First-principles data

[r2SCAN meta-GGA] molybdenum cobalt boride Mo2CoB2 (Immm), (010) surface plane, NM calculation: surface energy = 3.42 J/m²
[r2SCAN meta-GGA] non-crystalline 41.1HfO2·18.5Al2O3·13.9Ta2O5·26.5SiO2 (remark: a learned potential made the glass): static dielectric constant = 10.993
[the study of adsorption in HSE06+D4 (starting from r2SCAN's structures)] (10-10) MAX-phase Ta2GaC surface: adsorption energy of O by HSE06+D4 = -1.41 eV
[r2SCAN+U] barium calcium chromium oxide Ba2CaCr2O6 (I4/mmm): rms displacement at 298 K (Ba, c) = 0.076 Å, rms displacement at 298 K (Ba, perpendicular to c) = 0.071 Å, rms displacement at 298 K (Ca, c) = 0.081 Å, rms displacement at 298 K (Ca, perpendicular to c) = 0.075 Å, rms displacement at 298 K (Cr, c) = 0.068 Å, rms displacement at 298 K (Cr, perpendicular to c) = 0.058 Å
[r2SCAN meta-GGA] quadruple perovskite LuFe4Cu3O12, neutral O-site vacancy, supercell of 40 atoms (remark: doubtful): density of states within about 0.4 eV of the Fermi level = 0.244 states/eV per atom, spin polarisation near the Fermi level = -1.13 %, net spin moment of the cell = 29.87 μB, largest spin moment on one atom = 3.697 μB
[optB86b-vdW] AlIn2GaTe2SeS (Cm): mean electron mass = 0.35 electron masses
[r2SCAN+rVV10 with HSE06 band edges] Cd4 S1 Te3 (Pmn21), F substitutional on S, in the growth limit that most favours this defect: formation energy with Fermi level at valence band top (charge +1) = 0.08 eV, formation energy with Fermi level at valence band top (charge 0) = 1.50 eV, formation energy with Fermi level at valence band top (charge -1) = 2.52 eV
[r2SCAN meta-GGA] NpCu2Ge2 (I4/mmm): colour CIELAB (L*) = 76, colour CIELAB (a*) = 0.00, colour CIELAB (b*) = 2, colour CIELAB (C*) = 2
[HSE06 hybrid DFT] (31-1) silver titanate surface (C2/c), top layer half a layer of O, then half a layer of O and Ag, from the bulk band edges: surface ionization energy = 6.92 eV
[r2SCAN+rVV10] ZnAl2O4(110) on top of Ga2AsP(100) [zincblende (110)]: work of separation = 1.24 J/m², shortest distance across = 1.92 Å, interface dipole = -0.16 eV
[r2SCAN meta-GGA] Cl1 Nd3 O8 Si2 (C2/c): mean Bader basin volume (Nd) = 16.3 Å³, mean Bader basin volume (Si) = 2.7 Å³, mean Bader basin volume (O) = 14.3 Å³, mean Bader basin volume (Cl) = 28.5 Å³
[r2SCAN meta-GGA] YAu2Zn3 intermetallic (P6/mmm): absorption of a small sphere in water (400 to 700 nm) = 23 μm²/μm³, absorption of a small sphere in water (700 to 1350 nm) = 4.0 μm²/μm³
[HSE06 hybrid DFT] C1 N4 O2 Rb1 (P-1): volume = 17.4 Å³ per atom
[r2SCAN+rVV10] copper hydroxide fluoride (P21/c): electron mass (at 4° from c) = 3.4 m_e, electron mass (along b) = 4.3 m_e
[r2SCAN meta-GGA] yttrium scandium manganese silicide YScMn2Si2 (P4mm): log moment slope with log volume = 0.75, hydrostatic bulk modulus = 88.6 GPa
[r2SCAN+U] Dy1 Na1 Ni1 O6 W1 (P21): net moment without 4f moments = 0.00 μB per formula unit